DFT results

## CsCl-type IrAl, conduction electrons
r2SCAN+SOC results
remark: The undoped crystal's own electrons and holes change the coefficient by 10 μV/K or more up to 10²¹ per cm³ at 300 K, up to 10²¹ at 600 K and up to 10²¹ at 900 K, and the second set's often at heavier doping and lower temperature too. Those values hang on the overlap, and on giving electrons and holes the same relaxation time. HSE06 gives these bands no gap
(PF/τ)_max (300 K): 0.44 ×10¹⁰ W/(m K² s)
(PF/τ)_max (600 K): 2.5 ×10¹⁰ W/(m K² s)
(PF/τ)_max (900 K): 7.3 ×10¹⁰ W/(m K² s)